When GaAlInBP4 (space group Pm) is calculated with DFT-HSE06, the E_mix (ref. GaAl2BP4 and GaIn2BP4, both Amm2) is 13.47 meV per atom.